Crystal  Symmetry  Method  Result
tetragonal TaPbP  P4/nmm  WC  unit-cell volume (Z = 2) 119.5 Å³; volume per atom 19.91 Å³
tetragonal KLa₅Te₈  I4̄  r2SCAN+rVV10  unit cell volume 921.2 Å³; number of atoms in the cell 28; volume per atom 32.90 Å³